Computed values

When Ca2GeS3 (Immm) is calculated with r2SCAN meta-GGA, the principal component of the electric field gradient at the calcium site is -0.45 ×10²¹ V/m², the asymmetry parameter of the electric field gradient at Ca is 0.32, the Ca quadrupolar coupling magnitude is 0.444 MHz, the highest Ca NQR frequency is 0.094 MHz, the principal component of the electric field gradient at the germanium site is -0.91 ×10²¹ V/m² and the asymmetry parameter of the electric field gradient at Ge is 0.60.
We ran r2SCAN meta-GGA on LaAu2Al5 (Immm) and found that its principal component of the electric field gradient at the lanthanum site is 11.6 ×10²¹ V/m², its asymmetry parameter of the electric field gradient at La is 0.24, its La quadrupolar coupling magnitude is 57.6 MHz and its highest La NQR frequency is 12.3 MHz.
When rhombohedral Tl3Bi3TiS8 (R-3m) is calculated with r²SCAN+rVV10, the principal component of the electric field gradient at the thallium site is -9.97 ×10²¹ V/m², the asymmetry parameter of the electric field gradient at Tl is 0.56, the principal component of the electric field gradient at the bismuth site is -4.28 ×10²¹ V/m², the asymmetry parameter of the electric field gradient at Bi is 0.08, the Bi quadrupolar coupling magnitude is 43.7 MHz and the highest Bi NQR frequency is 7.28 MHz.
When hexagonal TaVP (P-62m) is calculated with r2SCAN meta-GGA, the principal component of the electric field gradient at the tantalum site is 14.2 ×10²¹ V/m², the asymmetry parameter of the electric field gradient at Ta is 0.49, the Ta quadrupolar coupling magnitude is 1085 MHz, the highest Ta NQR frequency is 227 MHz, the principal component of the electric field gradient at the vanadium site is 1.20 ×10²¹ V/m² and the asymmetry parameter of the electric field gradient at V is 0.49.